Calculations on rhombohedral ordered SrMg₀.₅Zn₀.₅ (R3m, rhombohedral) with HSE06 yield a cell volume V (hexagonal axes) of 473.5 Å³ and a number of atoms in the cell of 12.

Calculations on monoclinic SnGe₃C₄ (C2/m, monoclinic) with PET-OMAD-S (machine-learned potential) yield a cell volume of 423.4 Å³ and a number of formula units Z of 4.

Calculations on cubic HoPt₃ (Pm3̄m, cubic) with LDA yield a unit cell volume of 64.68 Å³ and a number of atoms in the cell of 4.

With PBE, we obtain for tetragonal Nd₂NiO₄ (I4/mmm, tetragonal) (remark: not the ground state) a unit-cell volume of 178.7 Å³, a number of formula units Z of 2 and a volume per atom of 12.77 Å³.

With PBEsol, we obtain for cubic BaPO₃ (Fm3̄m, cubic) a cell volume V of 469.4 Å³, a number of atoms in the cell of 40 and a volume per atom of 11.74 Å³.

Calculations on hexagonal K₃Se₂S (P6̄2m, hexagonal) with r²SCAN+rVV10 yield a cell volume (12 atoms) of 388.8 Å³.

Calculations on Ni2SnSeS3 (Amm2) with r²SCAN yield a conventional cell volume of 255.8 Å³, a number of formula units Z of 2 and a volume per atom of 18.27 Å³.

With PBE, we obtain for orthorhombic beryllium tetraboride (Pnnm, orthorhombic) a unit cell volume (Z = 2) of 69.30 Å³.

With TPSS, we obtain for BiO2 (I41/amd) a conventional cell volume of 215.1 Å³ and a number of atoms in the cell of 12.

With PET-OMat-S (machine-learned potential), we obtain for cubic HfTiMoPd (F4̄3m, cubic) a cell volume (16 atoms) of 269.8 Å³ and a volume per atom of 16.86 Å³.

Calculations on nichromite (nickel chromite) with HSE06+D3 (remark: D3 may have made this false) yield a unit cell volume of 570.6 Å³, a number of atoms in the cell of 56 and a volume per atom of 10.19 Å³.

With r²SCAN, we obtain for Bi4Rh3IrS4 (R3) a cell volume V (hexagonal axes, Z = 3) of 709.6 Å³.

With r²SCAN, we obtain for hexagonal Ti₂AlB₆ (P6/mmm, hexagonal) a unit cell volume (Z = 1) of 76.59 Å³.

Calculations on monoclinic Ta₅Pt (C2/m, monoclinic) with r²SCAN yield a cell volume V of 209.5 Å³, a number of atoms in the cell of 12 and a volume per atom of 17.46 Å³.

With HSE06+D3(BJ), we obtain for monoclinic Zr₃S₅Se (Cm, monoclinic) a unit cell volume (Z = 2) of 392.6 Å³.

With PBE, we obtain for cubic TaFe₃ (Fm3̄m, cubic) a volume of the unit cell (16 atoms) of 204.8 Å³ and a volume per atom of 12.80 Å³.